DFT results

[DFT-r2SCAN] F2MgO5PV (Aea2): mass density = 3.15 g/cm^3, ΔE vs. competing phases = 72 meV per atom, cohesive energy of the solid = 5.36 eV per atom
[r2SCAN+U] FeO (Immm): mass density = 5.84 g/cm^3 [lab value: FeO (Fm-3m): density = 5.8 g/cm³ (293 K)]
[DFT-r2SCAN] Ti2MoIn (F-43m): mass density = 7.20 g/cm^3, cohesive energy of the solid = 4.34 eV per atom, DOS at the Fermi level = 0.81 per eV per atom
[DFT-r2SCAN] H7IrMg2 (Fm-3m): mass density = 5.60 g/cm^3, cohesive energy of the solid = 2.91 eV per atom
[r2SCAN+rVV10] Rb2Se (Pnma): mass density = 3.67 g/cm^3, ΔE vs. competing phases = -165 meV per atom, cohesive energy of the solid = 2.72 eV per atom [lab value: Rb2Se (Fm-3m): cohesive energy = 2.78 eV per atom (heats of formation); Rb2Se (cubic, Fm-3m): density = 3.22 g/cm³ (298 K)]
[DFT-PBE] B2 FeRh (Pm-3m): mass density = 9.85 g/cm^3, ΔE vs. competing phases = -25 meV per atom, cohesive energy of the solid = 5.39 eV per atom, DOS at the Fermi level = 0.35 per eV per atom
[DFT-r2SCAN] InNbOs2 (Fm-3m): mass density = 15.04 g/cm^3, cohesive energy of the solid = 6.34 eV per atom, DOS at the Fermi level = 0.07 per eV per atom
[HSE06+D3] AuNaTe (P6_3/mmc): mass density = 8.13 g/cm^3, ΔE vs. competing phases = -11 meV per atom
[r2SCAN+U] CoF4 (I4_1/a): mass density = 3.61 g/cm^3
[r2SCAN+rVV10] Cu4NaS4 (P-3m1): mass density = 4.54 g/cm^3, ΔE vs. competing phases = 7 meV per atom, cohesive energy of the solid = 3.81 eV per atom, DOS at the Fermi level = 0.24 per eV per atom
[r2SCAN+D4] AgBiP2S6 (P-1): mass density = 4.30 g/cm^3, ΔE vs. competing phases = -10 meV per atom
[r2SCAN+U] LiMn2O4 (Imma): mass density = 4.26 g/cm^3 [lab value: LiMn2O4 (spinel, Fd-3m): density = 4.2 g/cm³ (theoretical density)]
[DFT-PBE] Co4Si4Th3 (Immm): mass density = 8.99 g/cm^3, ΔE vs. competing phases = -6 meV per atom, cohesive energy of the solid = 5.95 eV per atom, DOS at the Fermi level = 1.08 per eV per atom
[r2SCAN+U] Cu2F10Ni2Pd (P2_1/c): mass density = 5.09 g/cm^3, ΔE vs. competing phases = 19 meV per atom
[DFT-r2SCAN] CuTe2Y (R-3m): mass density = 6.33 g/cm^3, cohesive energy of the solid = 4.02 eV per atom
[DFT-PBEsol] Al2NbTa (Fm-3m): mass density = 8.318 g/cm^3, mean nearest-neighbor separation = 2.770 Å, unit-cell edge length a = 6.397 Å, average distance from the Al site to its 8 nearest neighbors = 2.770 Å
[DFT-PBE] NaRhS2 (R-3m): mass density = 4.37 g/cm^3, ΔE vs. competing phases = -48 meV per atom, cohesive energy of the solid = 3.99 eV per atom
[r2SCAN+rVV10] Br3LiSn (R3c): mass density = 4.22 g/cm^3, ΔE vs. competing phases = 25 meV per atom, cohesive energy of the solid = 3.08 eV per atom
[DFT-r2SCAN] AlNi4Y (Cmmm): mass density = 7.02 g/cm^3, ΔE vs. competing phases = -29 meV per atom, cohesive energy of the solid = 4.88 eV per atom, DOS at the Fermi level = 0.48 per eV per atom
[r2SCAN+U] Ba2F6Mn (I4/mmm): mass density = 5.18 g/cm^3, ΔE vs. competing phases = 23 meV per atom
[r2SCAN+rVV10] AlHgS2 (C2): mass density = 5.14 g/cm^3, cohesive energy of the solid = 3.48 eV per atom
[r2SCAN+rVV10] LiRhTe2 (P-3m1): mass density = 7.08 g/cm^3, ΔE vs. competing phases = 34 meV per atom, cohesive energy of the solid = 3.80 eV per atom, DOS at the Fermi level = 0.23 per eV per atom
[DFT-r2SCAN] Au3Pt2Sr (P6/mmm): mass density = 14.62 g/cm^3, ΔE vs. competing phases = 65 meV per atom, cohesive energy of the solid = 4.38 eV per atom, DOS at the Fermi level = 0.37 per eV per atom
[r2SCAN+rVV10] Na6Se7Sn2 (C2/c): mass density = 3.75 g/cm^3, ΔE vs. competing phases = 17 meV per atom, cohesive energy of the solid = 3.19 eV per atom [lab value: Na6Se7Sn2 (monoclinic): density = 3.71 g/cm³ (single crystal, experimental density)]
[DFT-r2SCAN] InKO2 (R-3m): mass density = 5.33 g/cm^3, ΔE vs. competing phases = -117 meV per atom, cohesive energy of the solid = 4.05 eV per atom
[DFT-r2SCAN] half-Heusler HfPtSn: mass density = 12.84 g/cm^3, ΔE vs. competing phases = -227 meV per atom, cohesive energy of the solid = 6.19 eV per atom
[r2SCAN+rVV10] C2N2PbS2 (C2/c): mass density = 4.18 g/cm^3, ΔE vs. competing phases = 250 meV per atom, cohesive energy of the solid = 4.85 eV per atom [lab value: density = 3.82 g/cm³ (298 K)]
[DFT-PBE] Ag2CaO4Zr (C2/m): mass density = 5.37 g/cm^3, ΔE vs. competing phases = 8 meV per atom, cohesive energy of the solid = 5.29 eV per atom
[DFT-r2SCAN] Cu3ScSe3 (C2/m), non-spin-polarized: mass density = 5.97 g/cm^3, cohesive energy of the solid = 4.09 eV per atom [lab value: Cu3ScSe3 (trigonal, Cu2Gd2/3Se2 type): density = 6.34 g/cm³ (X-ray)]
[DFT-r2SCAN] Na3PS4 (I-43m): mass density = 2.24 g/cm^3, cohesive energy of the solid = 3.35 eV per atom [lab value: density = 2.2 g/cm³ (cubic, approximate value)]
[DFT-r2SCAN] B2O6RbTa (Pmn2_1): mass density = 4.56 g/cm^3, ΔE vs. competing phases = -8 meV per atom, cohesive energy of the solid = 6.59 eV per atom
[DFT-r2SCAN] UCuPO (P4/nmm): mass density = 9.76 g/cm^3, cohesive energy of the solid = 5.76 eV per atom, DOS at the Fermi level = 0.103 per eV per atom